We ran DFT-r2SCAN on AgIn4 in I4/m, tetragonal and found that its formation energy is 0.04 eV/atom.